Simulation summary

Calculations on tetragonal RbPrSe$_{4}$ (P4/nbm) with HSE06 (remark: 4f levels left out) yield a computed band gap of 1.36 eV.
Calculations on LiIrS2 (P-3m1) with PET-OMat-S (machine-learned potential) (remark: without LO-TO splitting) yield a highest zone-center phonon of 341 cm⁻¹.
With r2SCAN, we obtain for cubic Ti$_{6}$IrSb (Pm$\bar{3}$) an electrons per atom (filled shells, Ti 3d) of 3.0, a band centre from the Fermi level (filled shells, Ti 3d) of -1.28 eV, an electrons per atom (filled shells, Ir 5d) of 7.9, a band centre from the Fermi level (filled shells, Ir 5d) of -3.00 eV, an electrons per atom (filled shells, Sb 5s) of 1.5 and a band centre from the Fermi level (filled shells, Sb 5s) of -10.73 eV.
With r2SCAN, we obtain for AcNiGa2 (Cmmm) a permittivity at 633 nm (ε1) of -1.8 and a permittivity at 633 nm (ε2) of 16.
Calculations on Sr2InSbSe5 (Cmc21) with r2SCAN+rVV10 yield an electrons per atom (filled shells, In 5s) of 1.0, a band centre from the valence band top (filled shells, In 5s) of -6.48 eV, an electrons per atom (filled shells, In 5p) of 1.6, an electrons per atom (filled shells, Sb 5s) of 1.9, a band centre from the valence band top (filled shells, Sb 5s) of -8.20 eV and an electrons per atom (filled shells, Sb 5p) of 2.4.
Calculations on the (001) monoclinic calcium metatantalate surface (C2/m) (terminated by half a layer of Ca over O, from the bulk band edges) with r2SCAN yield a surface electron affinity of 0.68 eV.
With MACE-MPA-0 (machine-learned potential), we obtain for orthorhombic Ba$_{2}$CaZnO$_{4}$ (Cmmm) a formation energy of -2.18 eV per atom.
With PBEsol, we obtain for cubic Hf$_{2}$CuIr (Fm$\bar{3}$m) a Poisson's ratio (Hill average) of 0.377, a longitudinal speed of sound in a polycrystal of 4.056 km/s, a transverse speed of sound in a polycrystal of 1.800 km/s and an elastic Debye temperature of 236.3 K.